Calculated properties

α-quartz SiO2, electrons
functional: PBEsol on HSE06 bands
highest phonon energy: 155 meV